r²SCAN + SOC gives TaCoIr (P63/mmc) an orbital moments (spins along c, Ta) of -0.009 μB, an orbital moments (spins along a, Ta) of -0.008 μB and an orbital moments (spins along a, Co) of 0.058 μB. r²SCAN + SOC gives Ti4WCo5 (P4/mmm) an orbital moments (spins along a, W) of -0.063 μB. r²SCAN + SOC predicts that La2FeN3 (Immm) has an orbital moments (spins along c, Fe) of 0.044 μB. r²SCAN + SOC gives MnNi2Cu (P4/mmm) an orbital moments (spins along c, Ni) of 0.040 μB, an orbital moments (spins along c, Cu) of 0.004 μB, an orbital moments (spins along a, Ni) of 0.038 μB and an orbital moments (spins along a, Cu) of 0.002 μB. r²SCAN + SOC gives NbMnRh2 (Pmmn) an orbital moments (spins along c, Nb) of -0.008 μB, an orbital moments (spins along b, Nb) of -0.005 μB and an orbital moments (spins along b, Rh) of 0.002 μB. r²SCAN + SOC predicts that Mo2MnSnN (P4/mmm) has an orbital moments (spins along a, Mn) of 0.030 μB. r²SCAN + SOC predicts that CrFePt2 (I-4m2) has an orbital moments (spins along c, Cr) of 0.068 μB, an orbital moments (spins along a, Cr) of 0.049 μB and an orbital moments (spins along a, Fe) of 0.060 μB. r²SCAN + SOC gives LaCoCuGe2 (I-4m2) an orbital moments (spins along c, Co) of 0.076 μB, an orbital moments (spins along c, Cu) of 0.005 μB, an orbital moments (spins along a, Co) of 0.078 μB and an orbital moments (spins along a, Cu) of 0.001 μB. r²SCAN + SOC predicts that HfFe3Zn9 (C2/m) has an orbital moments (spins along [1 0 0.37], Hf) of 0.002 μB. r²SCAN + SOC predicts that V2NiPd (P4/mmm) has an orbital moments (spins along c, V) of -0.013 μB and an orbital moments (spins along a, V) of -0.007 μB. r²SCAN + SOC gives LaVNiP2 (I-4m2) an orbital moments (spins along c, V) of -0.016 μB, an orbital moments (spins along c, Ni) of 0.007 μB, an orbital moments (spins along a, V) of -0.015 μB and an orbital moments (spins along a, Ni) of -0.004 μB. r²SCAN + SOC predicts that ZnCr(BO3)2 (R-3) has an orbital moments (spins along c, Cr) of -0.022 μB and an orbital moments (spins along a, Cr) of -0.039 μB. r²SCAN + SOC gives FePd5Au2 (I4/mmm) an orbital moments (spins along c, Au) of 0.023 μB and an orbital moments (spins along a, Au) of 0.020 μB. r²SCAN + SOC gives CoNi2 (Immm) an orbital moments (spins along b, Co) of 0.077 μB, an orbital moments (spins along b, Ni) of 0.043 μB, an orbital moments (spins along c, Co) of 0.073 μB and an orbital moments (spins along c, Ni) of 0.038 μB. r²SCAN + SOC predicts that CrFe14Ir (Cmmm) has an orbital moments (spins along b, Cr) of -0.004 μB and an orbital moments (spins along c, Cr) of -0.006 μB. r²SCAN + SOC gives MoCoNi6 (Amm2) an orbital moments (spins along b, Co) of 0.062 μB and an orbital moments (spins along c, Co) of 0.060 μB. r²SCAN + SOC gives V2Pt9In (P4/mmm) an orbital moments (spins along c, V) of 0.042 μB and an orbital moments (spins along a, V) of 0.037 μB. r²SCAN + SOC gives V4Fe3Ru (P4/mmm) an orbital moments (spins along c, V) of -0.019 μB and an orbital moments (spins along a, V) of -0.019 μB.